Computed values

| Compound | Space group | System | Functional | Result | lab value |
|---|---|---|---|---|---|
| MnMg6Se8 | Fm-3m | - | r²SCAN | electrons per atom (filled shells, Mn 3d) 5.3; band centre from the valence band top (filled shells, Mn 3d) -3.13 eV; electrons per atom (filled shells, Se 4p) 5.2; band centre from the valence band top (filled shells, Se 4p) -2.26 eV | - |
| InPt2Pr2 | P4/mbm | - | r²SCAN | interband ε2 (3 eV) 15; interband ε2 (5 eV) 6.4 | - |
| Fe2PdP4O14 | P21/c | - | r2SCAN+U | electrons per atom (filled shells, Fe 3d) 5.6; band centre from the valence band top (filled shells, Fe 3d) -6.61 eV; electrons per atom (filled shells, Pd 4d) 8.6; band centre from the valence band top (filled shells, Pd 4d) -1.23 eV; electrons per atom (filled shells, P 3p) 1.1; band centre from the valence band top (filled shells, P 3p) -6.29 eV | - |
| IrRu2W | Cmcm | - | r²SCAN | field gradient Vzz (W) -7.76 ×10²¹ V/m²; field gradient's asymmetry (W) 0.00; field gradient Vzz (Ru) -4.32 ×10²¹ V/m²; quadrupole coupling size (Ru) 48.0 MHz; highest NQR line (Ru) 14.4 MHz | - |
| Ag2GeO3 | P212121 | - | HSE06+SOC | undoped conductivity over relaxation time (900 K) 0.0032 ×10¹⁸ per Ω m s | - |
| Cu3Pt | Pm-3m | under 3 GPa | GGA-PBEsol | lowest optical phonon at the zone centre (negative if imaginary) 147.5 cm⁻¹ | - |
| TiAu | P4/mmm | - | r²SCAN | sizes of spin moments (with spin-orbit coupling, Ti) 0.79 μB | - |
| Zr3Ti2Mn3 | C2 | - | r²SCAN | formation energy -0.08 eV per atom | - |
| P2Se | Pm | - | r2SCAN+rVV10 | energy above hull 69 meV/atom; cohesive energy 3.25 eV/atom; density 3.20 g/cm³ | - |
| SnAgNaCl6 | P-31c | 119Sn Mössbauer spectrum | r2SCAN+rVV10 | isomer shift against CaSnO3 or SnO2 (Sn) 0.78 mm/s; quadrupole splitting (Sn) -0.02 mm/s; field gradient Vzz (Sn) 0.27 ×10²¹ V/m²; field gradient's asymmetry (Sn) 0.00 | - |
| Ru4PrB4 | I41/acd | - | r²SCAN | permittivity at 633 nm (ε1) 5.0; permittivity at 633 nm (ε2) 29 | - |
| SnNi4Sr2As3 | P-4m2 | - | r²SCAN | width of hyperbolic range 0.00 eV; mean interband ε2 from 800 to 2500 nm 27 | - |
| BiSb | Fm-3m | - | r2SCAN+rVV10 | bulk modulus 59 GPa | - |
| ZnCdHg2S4 | I-42m | - | r²SCAN | highest polar longitudinal frequency 302 cm-1 | - |
| Sc2TiRh5Si2 | P4/mbm | - | r²SCAN | quadrupole coupling size (Ti) 11.5 MHz; highest NQR line (Ti) 2.47 MHz; field gradient Vzz (Si) -1.55 ×10²¹ V/m²; field gradient's asymmetry (Si) 0.03 | - |
| ZnPt2Rh | I4/mmm | (100) face, 7.7 Å thick film | optPBE-vdW | work function 5.28 eV | - |
| MoVHf | Imma | - | r²SCAN | mean Bader charge (Hf) 1.20 e; mean Bader charge (V) 0.09 e; mean Bader charge (Mo) -1.30 e | - |
| Lu2O3 | Ia-3 | - | GGA-PBE | formation energy -3.52 eV per atom | formation enthalpy -449 kcal/mol |
| C15H14ClN | Cc | - | r2SCAN+rVV10 | hole mass (along b) 1.4 m_e; hole mass (at 16° from a) 5.2 m_e; hole mass (at 16° from the normal to the ab plane) 19 m_e | - |
| LaNiAs | P-6m2 | - | r²SCAN | unscreened plasma energy of free electrons 2.19 eV; least unscreened plasma energy over polarisations 1.08 eV; lowest plasmon 14.06 eV; sunlight absorbed by an opaque piece 55 %; daylight through a 10 nm film 33 %; width of hyperbolic range 0.04 eV | - |
| Zn3Ho | Pnma | - | r²SCAN | shear modulus 45.8 GPa; Young's modulus 116 GPa; Poisson ratio 0.27; density 8.47 g/cm³; hydrostatic bulk modulus 83.6 GPa; universal anisotropy index 0.43 | - |
| rhombohedral TiF3 | - | - | GGA-PBE | formation energy -3.35 eV per atom | formation enthalpy -1412.1 kJ/mol (298 K) |
| Y8CuSe4S3 | R-3m | - | r²SCAN | reflectance (450 nm) 23 %; reflectance (550 nm) 39 %; reflectance (633 nm) 51 %; reflectance (650 nm) 52 % | - |
| AuAcAsH | P3m1 | - | r2SCAN+SOC | r2SCAN gap with the coupling 0.11 eV | - |